| Compound | Symmetry | Functional | Energy above hull (E_hull) [meV per atom] | Cohesive energy [eV atom⁻¹] | Calculated density [g/cm^3] |
|---|---|---|---|---|---|
| monoclinic C₄H₅GdN₂O₇S | P2₁/c | r2SCAN+rVV10 | 96 | 5.16 | 3.06 |